Simulation summary

Formula	Space group	Theory	Remark	Highest zone-center phonon frequency [cm⁻¹]
ordered Hf$_{0.5}$Zr$_{0.5}$SSe	Cm, #8	PET-MAD-S 1.6+D3(BJ) (machine-learned potential)	without LO-TO splitting	303
ZnIrLa	P-6m2, #187	rev-vdW-DF2	without LO-TO splitting	201
SrVO$_5$P	C2/c, #15	r2SCAN+U	without LO-TO splitting	1070
AlGaMgTe$_2$Se$_2$	C2, #5	r2SCAN+rVV10	without LO-TO splitting	357